Calculations on electrons in CuGeIrS4 in Imma with HSE06 + spin-orbit coupling yield a Seebeck coefficient α for a doping density of 1e+18/cm³ at 900 K of -570 μV K⁻¹, a Seebeck coefficient α for a doping density of 1e+19/cm³ at 900 K of -375 μV K⁻¹, a Seebeck coefficient α for a doping density of 1e+20/cm³ at 900 K of -195 μV K⁻¹ and a Seebeck coefficient α for a doping density of 1e+21/cm³ at 900 K of -74 μV K⁻¹. Calculations on Ag2PbIrCl8 in P2/m with r²SCAN+rVV10 yield an orbital-resolved DOS at E<sub>F</sub> for Ag 4d (eV⁻¹ per Ag atom) of 0.64, an orbital-resolved DOS at E<sub>F</sub> for Pb 6s (eV⁻¹ per Pb atom) of 0.12, an orbital-resolved DOS at E<sub>F</sub> for Pb 6p (eV⁻¹ per Pb atom) of 0.010, an orbital-resolved DOS at E<sub>F</sub> for Ir 5d (eV⁻¹ per Ir atom) of 1.62 and an orbital-resolved DOS at E<sub>F</sub> for Cl 3p (eV⁻¹ per Cl atom) of 0.39. Calculations on MnGaGe in #69 with OFR2 yield a density of states N(E) averaged over approximately E<sub>F</sub> ± 0.4 eV of 0.491 states/eV per atom and a near-E<sub>F</sub> spin polarization of 19.83 %. Calculations on Sc5Te3 in P63/mcm with DFT (r2SCAN) yield a Sc phonon band center of 178 cm-1 and a Te phonon band center of 119 cm-1.